Computed values

Calculations on YInW2N6 in Pbcn with r²SCAN yield a unit cell volume (Z = 4) of 591.2 Å³.